DFT results

Q: What does LDA give for ⅓ F + ⅓ N + ⅓ OH on Ge(111) at +1% strain?
A: The grafting energy is 1.03 eV per site, the ionisation potential is 5.54 eV and the electron affinity is 5.54 eV.